Simulation summary

* Cs2CrVCl6 [C2/m]: r2SCAN+U (remark: the magnetic order is undecided) total magnetic moment per formula unit 1.0 μB
* ReClF$_4$ [Cm, no. 8]: r2SCAN+rVV10 total magnetization per formula unit 0.00 μB